When H2MgO8S2 (P2_1/c, No. 14) is calculated with DFT (r2SCAN), the lattice vibrational entropy at 50 K is 16 J/(mol K), the lattice vibrational entropy at 100 K is 55 J/(mol K), the lattice vibrational entropy at 200 K is 130 J/(mol K), the lattice vibrational entropy at 298 K is 195 J/(mol K), the lattice vibrational entropy at 600 K is 350 J/(mol K) and the lattice vibrational entropy at 1000 K is 489 J/(mol K).
We ran r²SCAN+rVV10 on In2S5 (Cc, No. 9) and found that its lattice vibrational entropy at 50 K is 36.4 J/(mol K), its lattice vibrational entropy at 100 K is 86.8 J/(mol K), its lattice vibrational entropy at 200 K is 170.1 J/(mol K), its lattice vibrational entropy at 298 K is 230.3 J/(mol K), its lattice vibrational entropy at 600 K is 345.8 J/(mol K) and its lattice vibrational entropy at 1000 K is 433.3 J/(mol K).
We ran DFT (r2SCAN) on H4K2Pt (P4_2/mnm, No. 136) and found that its lattice vibrational entropy at 50 K is 28.0 J/(mol K), its lattice vibrational entropy at 100 K is 65.8 J/(mol K), its lattice vibrational entropy at 200 K is 119.0 J/(mol K), its lattice vibrational entropy at 298 K is 156.8 J/(mol K), its lattice vibrational entropy at 600 K is 239.4 J/(mol K) and its lattice vibrational entropy at 1000 K is 313.6 J/(mol K).
When CaCs2Te4Th (P2/m, No. 10) is calculated with r²SCAN+rVV10, the lattice vibrational entropy at 50 K is 85.6 J/(mol K), the lattice vibrational entropy at 100 K is 188.8 J/(mol K), the lattice vibrational entropy at 200 K is 316.0 J/(mol K), the lattice vibrational entropy at 298 K is 393.6 J/(mol K), the lattice vibrational entropy at 600 K is 532.0 J/(mol K) and the lattice vibrational entropy at 1000 K is 633.6 J/(mol K).
When NiP (Pbca, No. 61) is calculated with DFT (r2SCAN), the lattice vibrational entropy at 50 K is 2.0 J/(mol K), the lattice vibrational entropy at 100 K is 10.6 J/(mol K), the lattice vibrational entropy at 200 K is 31.0 J/(mol K), the lattice vibrational entropy at 298 K is 47.2 J/(mol K), the lattice vibrational entropy at 600 K is 79.6 J/(mol K) and the lattice vibrational entropy at 1000 K is 104.6 J/(mol K).
We ran DFT (r2SCAN) on AsBaBiO6 (P312, No. 149) and found that its lattice vibrational entropy at 50 K is 21.6 J/(mol K), its lattice vibrational entropy at 100 K is 60.3 J/(mol K), its lattice vibrational entropy at 200 K is 132.3 J/(mol K), its lattice vibrational entropy at 298 K is 193.5 J/(mol K), its lattice vibrational entropy at 600 K is 327.6 J/(mol K) and its lattice vibrational entropy at 1000 K is 437.4 J/(mol K).
When BiCu2O2S2Y (P4mm, No. 99) is calculated with DFT (r2SCAN), the lattice vibrational entropy at 50 K is 32.8 J/(mol K), the lattice vibrational entropy at 100 K is 90.4 J/(mol K), the lattice vibrational entropy at 200 K is 184.8 J/(mol K), the lattice vibrational entropy at 298 K is 252.0 J/(mol K), the lattice vibrational entropy at 600 K is 383.2 J/(mol K) and the lattice vibrational entropy at 1000 K is 483.2 J/(mol K).
When BrGa3Ge3Na4O12 (P-43n, No. 218) is calculated with DFT (r2SCAN), the lattice vibrational entropy at 50 K is 51 J/(mol K), the lattice vibrational entropy at 100 K is 159 J/(mol K), the lattice vibrational entropy at 200 K is 359 J/(mol K), the lattice vibrational entropy at 298 K is 520 J/(mol K), the lattice vibrational entropy at 600 K is 860 J/(mol K) and the lattice vibrational entropy at 1000 K is 1138 J/(mol K).
When CoEuOS (P6_3mc, No. 186) is calculated with DFT (r2SCAN), the lattice vibrational entropy at 50 K is 12.0 J/(mol K), the lattice vibrational entropy at 100 K is 36.8 J/(mol K), the lattice vibrational entropy at 200 K is 81.6 J/(mol K), the lattice vibrational entropy at 298 K is 115.2 J/(mol K), the lattice vibrational entropy at 600 K is 180.0 J/(mol K) and the lattice vibrational entropy at 1000 K is 230.0 J/(mol K).
When BGa7N8 (Cm, No. 8) is calculated with DFT (r2SCAN), the lattice vibrational entropy at 50 K is 8 J/(mol K), the lattice vibrational entropy at 100 K is 45 J/(mol K), the lattice vibrational entropy at 200 K is 142 J/(mol K), the lattice vibrational entropy at 298 K is 235 J/(mol K), the lattice vibrational entropy at 600 K is 458 J/(mol K) and the lattice vibrational entropy at 1000 K is 646 J/(mol K).
When B12H12Na2 (P2_1/c, No. 14) is calculated with DFT (r2SCAN), the lattice vibrational entropy at 50 K is 29 J/(mol K), the lattice vibrational entropy at 100 K is 73 J/(mol K), the lattice vibrational entropy at 200 K is 146 J/(mol K), the lattice vibrational entropy at 298 K is 224 J/(mol K), the lattice vibrational entropy at 600 K is 463 J/(mol K) and the lattice vibrational entropy at 1000 K is 712 J/(mol K).
When S5Sr2ZnZr (Cmc2_1, No. 36) is calculated with DFT (r2SCAN), the lattice vibrational entropy at 50 K is 31.5 J/(mol K), the lattice vibrational entropy at 100 K is 97.2 J/(mol K), the lattice vibrational entropy at 200 K is 210.6 J/(mol K), the lattice vibrational entropy at 298 K is 290.7 J/(mol K), the lattice vibrational entropy at 600 K is 441.0 J/(mol K) and the lattice vibrational entropy at 1000 K is 554.4 J/(mol K).
When Al2Ga2Nd (I4/mmm, No. 139) is calculated with DFT (r2SCAN), the lattice vibrational entropy at 50 K is 18.0 J/(mol K), the lattice vibrational entropy at 100 K is 57.0 J/(mol K), the lattice vibrational entropy at 200 K is 122.5 J/(mol K), the lattice vibrational entropy at 298 K is 167.5 J/(mol K), the lattice vibrational entropy at 600 K is 251.5 J/(mol K) and the lattice vibrational entropy at 1000 K is 314.5 J/(mol K).
When Ni7PdSi8 (P-1, No. 2) is calculated with DFT (r2SCAN), the lattice vibrational entropy at 50 K is 16 J/(mol K), the lattice vibrational entropy at 100 K is 83 J/(mol K), the lattice vibrational entropy at 200 K is 246 J/(mol K), the lattice vibrational entropy at 298 K is 378 J/(mol K), the lattice vibrational entropy at 600 K is 637 J/(mol K) and the lattice vibrational entropy at 1000 K is 837 J/(mol K).
When PbFCl-type ClOPr is calculated with DFT (r2SCAN), the lattice vibrational entropy at 50 K is 7.2 J/(mol K), the lattice vibrational entropy at 100 K is 25.8 J/(mol K), the lattice vibrational entropy at 200 K is 59.4 J/(mol K), the lattice vibrational entropy at 298 K is 84.0 J/(mol K), the lattice vibrational entropy at 600 K is 132.6 J/(mol K) and the lattice vibrational entropy at 1000 K is 170.1 J/(mol K).
When CuSSeY (P3m1, No. 156) is calculated with DFT (r2SCAN), the lattice vibrational entropy at 50 K is 16.0 J/(mol K), the lattice vibrational entropy at 100 K is 49.6 J/(mol K), the lattice vibrational entropy at 200 K is 103.2 J/(mol K), the lattice vibrational entropy at 298 K is 139.6 J/(mol K), the lattice vibrational entropy at 600 K is 207.2 J/(mol K) and the lattice vibrational entropy at 1000 K is 257.6 J/(mol K).
When TbTaO4 (P2/c) is calculated with DFT (r2SCAN), the lattice vibrational entropy at 50 K is 8.4 J/(mol K), the lattice vibrational entropy at 100 K is 31.2 J/(mol K), the lattice vibrational entropy at 200 K is 79.2 J/(mol K), the lattice vibrational entropy at 298 K is 120.0 J/(mol K), the lattice vibrational entropy at 600 K is 209.4 J/(mol K) and the lattice vibrational entropy at 1000 K is 282.0 J/(mol K).
We ran r²SCAN+rVV10 on C7H6FNO4 (C2/c, No. 15) and found that its lattice vibrational entropy at 50 K is 25 J/(mol K), its lattice vibrational entropy at 100 K is 68 J/(mol K), its lattice vibrational entropy at 200 K is 146 J/(mol K), its lattice vibrational entropy at 298 K is 213 J/(mol K), its lattice vibrational entropy at 600 K is 384 J/(mol K) and its lattice vibrational entropy at 1000 K is 560 J/(mol K).
We ran DFT (r2SCAN) on CrSe4TiV (Cm, No. 8) and found that its lattice vibrational entropy at 50 K is 16.8 J/(mol K), its lattice vibrational entropy at 100 K is 67.2 J/(mol K), its lattice vibrational entropy at 200 K is 157.5 J/(mol K), its lattice vibrational entropy at 298 K is 220.5 J/(mol K), its lattice vibrational entropy at 600 K is 338.1 J/(mol K) and its lattice vibrational entropy at 1000 K is 426.3 J/(mol K).
We ran DFT (r2SCAN) on Zn2GeSiN4 (P21) and found that its lattice vibrational entropy at 50 K is 4.8 J/(mol K), its lattice vibrational entropy at 100 K is 25.6 J/(mol K), its lattice vibrational entropy at 200 K is 75.2 J/(mol K), its lattice vibrational entropy at 298 K is 121.6 J/(mol K), its lattice vibrational entropy at 600 K is 232.0 J/(mol K) and its lattice vibrational entropy at 1000 K is 325.6 J/(mol K).
When Cs4Mn3Cl10 (I4/mmm) is calculated with r²SCAN+U+rVV10, the lattice vibrational entropy at 50 K is 110 J/(mol K), the lattice vibrational entropy at 100 K is 289 J/(mol K), the lattice vibrational entropy at 200 K is 541 J/(mol K), the lattice vibrational entropy at 298 K is 700 J/(mol K), the lattice vibrational entropy at 600 K is 991 J/(mol K) and the lattice vibrational entropy at 1000 K is 1205 J/(mol K).
When AgGaO8Se2 (C2/m, No. 12) is calculated with DFT (r2SCAN), the lattice vibrational entropy at 50 K is 31 J/(mol K), the lattice vibrational entropy at 100 K is 86 J/(mol K), the lattice vibrational entropy at 200 K is 186 J/(mol K), the lattice vibrational entropy at 298 K is 266 J/(mol K), the lattice vibrational entropy at 600 K is 440 J/(mol K) and the lattice vibrational entropy at 1000 K is 584 J/(mol K).
When CuBSe2 (Pna21) is calculated with DFT (r2SCAN), the lattice vibrational entropy at 50 K is 9.6 J/(mol K), the lattice vibrational entropy at 100 K is 33.6 J/(mol K), the lattice vibrational entropy at 200 K is 76.0 J/(mol K), the lattice vibrational entropy at 298 K is 108.0 J/(mol K), the lattice vibrational entropy at 600 K is 171.6 J/(mol K) and the lattice vibrational entropy at 1000 K is 221.2 J/(mol K).
We ran DFT (r2SCAN) on Ba3MgO6Rh (R-3c, No. 167) and found that its lattice vibrational entropy at 50 K is 23 J/(mol K), its lattice vibrational entropy at 100 K is 78 J/(mol K), its lattice vibrational entropy at 200 K is 187 J/(mol K), its lattice vibrational entropy at 298 K is 273 J/(mol K), its lattice vibrational entropy at 600 K is 447 J/(mol K) and its lattice vibrational entropy at 1000 K is 583 J/(mol K).